Ag3 P1 Se4 (I-42m, No. 121) / r2SCAN and r2SCAN+rVV10 / largest electronic linear electro-optic coefficient r^el: 4.24 pm/V